Computed values

crystal & space group & system & theory & electronic heat capacity coefficient γ [mJ/(mol K²)] \\
\hline
MoSiZr & Pnma & (1 0 0) slab, 3.5 Å slab & PBEsol+DMFT & 8.145 \\